Q: What does DFT-r2SCAN give for Sr3GaTi2O9 [P-3m1]?
A: The absorption of a small sphere in water (400 to 700 nm) is 0.37 μm²/μm³ and the absorption of a small sphere in water (700 to 1350 nm) is 2.4 μm²/μm³.

Task: estimate the DFT-r2SCAN result for Ag3In [C2/m].
Answer: absorption of a small sphere in water (400 to 700 nm) 16 μm²/μm³ and absorption of a small sphere in water (700 to 1350 nm) 2.5 μm²/μm³

Task: estimate the DFT-r2SCAN result for strontium copper antimonide (SrCu₂Sb₂) [No. 139].
Answer: absorption of a small sphere in water (400 to 700 nm) 13 μm²/μm³ and absorption of a small sphere in water (700 to 1350 nm) 5.8 μm²/μm³

Task: estimate the DFT-r2SCAN result for La2Rh4Ga3Sn [P-4m2].
Answer: absorption of a small sphere in water (400 to 700 nm) 18 μm²/μm³ and absorption of a small sphere in water (700 to 1350 nm) 5.4 μm²/μm³